Calculated properties

tetragonal BiCa₄SbO (I4mm, #107); r²SCAN shifted to the HSE06 gap with spin–orbit coupling; refractive index n (λ → ∞) 2.85; high-frequency dielectric constant 8.14; index of refraction at 589 nm 3.36; long-wavelength birefringence 0.106; optical anisotropy Δn (589 nm) 0.032; direct absorption onset at α = 1 μm⁻¹ 1.41 eV